Simulation summary

In8Al2As8BiSb (Pm) by PET-MAD-S 1.6 (machine-learned potential) → cell volume V 577.6 Å³, number of formula units Z 1, volume per atom 28.88 Å³
Ta₃Ir₅ (Pbam, orthorhombic) by PBEsol → cell volume V 243.6 Å³, number of formula units Z 2
YRhPt (Imma) by PBEsol → cell volume V 212.4 Å³, number of atoms in the cell 12
Ag2Zn2AlGaSe6 (P1) by PBEsol → cell volume V 283.2 Å³, number of formula units Z 1
Sr₂SnO₂S₂ (C2/m, monoclinic) by r2SCAN+D3(BJ) → cell volume V 274.9 Å³, number of atoms in the cell 14
LaMnFePb₂ (I4̄m2, tetragonal) by PBEsol (remark: not the ground state) → cell volume V 229.5 Å³, number of formula units Z 2, volume per atom 22.95 Å³
SnH3SBr3 (Pmc21) by r2SCAN+rVV10 → cell volume V 377.6 Å³, number of atoms in the cell 16
InAl₇N₅AsP₂ (Pm, monoclinic) by MACE-MPA-0 (machine-learned potential) → cell volume V 235.3 Å³, number of atoms in the cell 16, volume per atom 14.71 Å³
wurtzite ZnTe (P6₃mc, hexagonal) by PBEsol → cell volume V (4 atoms) 111.8 Å³
MnVB6 (Cm) by PBEsol → cell volume V 118.1 Å³, number of atoms in the cell 16
antifluorite Na₂Se (Fm3̄m, cubic) by MACE-MPA-0 (machine-learned potential) → cell volume V 320.5 Å³, number of formula units Z 4
Ta₂MoN (Pmma, orthorhombic) by r²SCAN → cell volume V (Z = 8) 442.6 Å³, volume per atom 13.83 Å³
BaAl₂GeO₆ (R3̄, rhombohedral) by HSE06 → cell volume V (hexagonal axes) 391.6 Å³, number of atoms in the cell 30
La₂Zn₃Al (Cm, monoclinic) by PBEsol → cell volume V (12 atoms) 258.5 Å³
Ba5AuZn4 (P4/mmm) by LDA → cell volume V 301.8 Å³, number of atoms in the cell 10
Mn3NiPd2As3 (Amm2) by r²SCAN → cell volume V 274.7 Å³, number of formula units Z 2
AgMg₂AlSe₄ (I4̄2m, tetragonal) by r2SCAN+rVV10 → cell volume V (16 atoms) 402.6 Å³
BaPdH₆ (R3̄m, rhombohedral) by PBEsol+SOC → cell volume V (hexagonal axes) 270.9 Å³, number of atoms in the cell 24, volume per atom 11.29 Å³
AmGe(PO₄)₂ (C2/m, monoclinic) by r²SCAN → cell volume V 296.9 Å³, number of atoms in the cell 24, volume per atom 12.37 Å³
DyCo3B2 (P6/mmm) by r²SCAN → cell volume V (6 atoms) 63.96 Å³
RbAlAsH (P3m1) by optPBE-vdW → cell volume V (4 atoms) 94.43 Å³, volume per atom 23.61 Å³
CaMg₂Sb₂ (P3̄m1, trigonal) by PET-OMat-S (machine-learned potential) → cell volume V (Z = 1) 144.4 Å³
cinnabar (HgS) (P3221) by revPBE+D3(BJ) → cell volume V 137.2 Å³, number of atoms in the cell 6
MoNi₇ (Fm3̄m, cubic) by MS-PBEl (remark: doubtful) → cell volume V (Z = 4) 353.9 Å³
Pb₃O₄ (P4₂/mbc, tetragonal) by r²SCAN → cell volume V (28 atoms) 528.1 Å³
Ti2GaC MAX phase (P63/mmc) by PET-OMat-S (machine-learned potential) → cell volume V 110.6 Å³, number of formula units Z 2
bcc Fe by PBEsol → cell volume V 21.66 Å³, number of atoms in the cell 2
LiBaN (P42/mmc) by r²SCAN → cell volume V 123.5 Å³, number of formula units Z 2, volume per atom 20.59 Å³
Zr4TiC5 (C2/m) by r²SCAN → cell volume V (20 atoms) 250.4 Å³
Ni₃Cu₂Al₃ (P1̄, triclinic) by EAM (force field) → cell volume V 214.3 Å³, number of atoms in the cell 16, volume per atom 13.39 Å³
YRu₂Ga₃ (P6/mmm, hexagonal) by PBEsol → cell volume V 100.0 Å³, number of formula units Z 1
C15 NbCr2 (Fd-3m) by SevenNet-0 (machine-learned potential) → cell volume V (24 atoms) 337.5 Å³, volume per atom 14.06 Å³